DFT results

Mn4GeS8, (001) film, film thickness ~14 Å, plane indexed on the ordered lattice, Te replacing the outermost S atoms by PBEsol+DMFT -> largest lasting moment of a d shell in the paramagnet 1.843 μB, largest instantaneous moment of a d shell 2.547 μB, mass enhancement of the quasiparticles 2.715
RbNpI2Br6 [P-1] by r²SCAN+rVV10 -> hole mass (at 17° from [1−11]) 7.6 m_e, hole mass (at 14° from a) 9.6 m_e, hole mass (at 25° from [011]) 36 m_e
C4H6N4O4 [P-1] by r²SCAN+rVV10 -> nearest neighbours (H–N) 1.01 Å, nearest neighbours (C–H) 1.08 Å, nearest neighbours (C–O) 1.22 Å, nearest neighbours (O–N) 1.25 Å, nearest neighbours (C–N) 1.32 Å
NiZnLa2O6 [R-3] by r²SCAN+U -> energy above hull 2 meV/atom, density 7.19 g/cm³
MgCdNp2O8 [Cmmm] by r2SCAN -> electron mass (along c) 1.7 m_e, electron mass (along a) 10 m_e, electron mass (along b) 13 m_e
InPd2Mg2 [P4/mbm] by r2SCAN -> width of hyperbolic range 0.00 eV, mean interband ε2 from 800 to 2500 nm 35
Nb8LaO14 [Pbam] by r2SCAN -> volume 12.3 Å³/atom
C15H10CdO6 [P2/c], V(H) defect, at (x, y, z) = (0.47, 0.07, 0.1), Wyckoff 4g by r²SCAN+rVV10 with HSE06 band edges -> unpaired electrons (charge +1) 0.00, unpaired electrons (charge 0) 1